DFT results

Calculations on BiBr₃ (bismuth bromide) [No. 162] with PBE+D3(BJ) yield an ε(0) of 12.0.
Calculations on MoCo₂Ag [No. 123] with DFT-PBEsol yield a lowest Γ-point phonon frequency excluding acoustic modes (imaginary reported as negative) of 78.10 cm^-1.